Simulation summary

Ca2InRuO6 (space group C2/m) was studied in r²SCAN, where its Weiss constant θ equals -93 K.
At3Ba6BiSb2 (space group C2/m) was studied in r2SCAN+rVV10, where its average partial charge on barium by Bader partitioning equals 1.33 e, its average partial charge on bismuth by Bader partitioning equals -1.81 e, its average partial charge on antimony by Bader partitioning equals -1.86 e and its average partial charge on astatine by Bader partitioning equals -0.82 e.